Calculated properties

At the DFT-LDA level, ZrSiSe₄ (Cmmm) shows a unit cell volume (Z = 2) of 271.1 Å³.